Computed values

G0W0 with the Bethe-Salpeter equation (from r2SCAN) gives Ba3O7Sr4 (Immm) a theoretical Eg^opt (G0W0+BSE) of 3.97 eV, a lowest direct excitonic transition energy from G₀W₀ and the Bethe–Salpeter equation of 3.98 eV and a theoretical excitonic binding energy entering the optical bandgap of 0.51 eV.
r2SCAN+rVV10 gives BaPdTe3Y (Cmcm) an occupied Te 5s band center relative to the Fermi level of -10.84 eV, an occupation n_5p per Te atom of 4.7 and an occupied Te 5p band center relative to the Fermi level of -2.47 eV.
r2SCAN predicts that Ca2Ge2Ni (C2/m) has a V/N of 20.7 Å^3/atom.
r2SCAN gives Pt2Rh3W3 (Pmmm) a R(450 nm) of 64 %, a R(550 nm) of 66 %, a R(633 nm) of 67 % and a R(650 nm) of 67 %.
r2SCAN predicts that RbAmO2(CO3) (P63/mmc) has a modulus of rigidity of 19.7 GPa, a Young's modulus E of 49.7 GPa, a Poisson's ratio ν of 0.26, a density ρ of 5.80 g/cc, an incompressibility K of 24.4 GPa and an A^U of 1.7.
TPSS gives Ca2OSe (P4/nmm) (remark: doubtful: it includes the strain energy of another functional's geometry) a ΔHf of -2.53 eV per atom.
r2SCAN+rVV10 predicts that Cl6HgLiNp (P312) has a modulus of the Np atomic spin moment with SO coupling of 3.44 μB.
PBEsol predicts that InS2Sc (P6_3/mmc) (remark: doubtful: the gap is so narrow that the bands may be inverted) has a hole effective mass mh* harmonically averaged over directions of 0.256 m₀.